Simulation summary

formula & space group & method & result & measured \\
\hline
orthorhombic RuSi & Immm, No. 71 & r²SCAN & resistivity at 300 K (a) 12 μΩ cm; resistivity at 300 K (b) 19 μΩ cm; resistivity at 300 K (c) 71 μΩ cm & - \\
tetragonal SrNi2P2 & I4/mmm, No. 139 & r²SCAN & resistivity at 300 K (a) 24 μΩ cm; resistivity at 300 K (c) 63 μΩ cm & - \\
orthorhombic Ti3C2N & Immm, No. 71 & r²SCAN & resistivity at 300 K (a) 13 μΩ cm; resistivity at 300 K (b) 12 μΩ cm; resistivity at 300 K (c) 14 μΩ cm & - \\
orthorhombic ZrGe & Pnma, No. 62 & r²SCAN & resistivity at 300 K (a) 29 μΩ cm; resistivity at 300 K (b) 27 μΩ cm; resistivity at 300 K (c) 25 μΩ cm & resistivity = 61.8 μΩ cm (298 K) \\
tetragonal Sc2BC2 & I4/mmm, No. 139 & r²SCAN & resistivity at 300 K (a) 30 μΩ cm; resistivity at 300 K (c) 12 μΩ cm & - \\
FeB-type TiSi & - & r²SCAN & resistivity at 300 K (a) 21 μΩ cm; resistivity at 300 K (b) 20 μΩ cm; resistivity at 300 K (c) 21 μΩ cm & resistivity = 63 μΩ cm (orthorhombic) \\
hexagonal WRu3 & P-6m2, No. 187 & r²SCAN & resistivity at 300 K (a) 17 μΩ cm; resistivity at 300 K (c) 23 μΩ cm & - \\
hexagonal Zr2CSb & P6_3/mmc, No. 194 & PBEsol with spin–orbit coupling & resistivity at 300 K (a) 20 μΩ cm; resistivity at 300 K (c) 33 μΩ cm & - \\
tetragonal CrAu4 & I4/m, No. 87 & PBEsol & resistivity at 300 K (a) 10 μΩ cm; resistivity at 300 K (c) 5.6 μΩ cm & - \\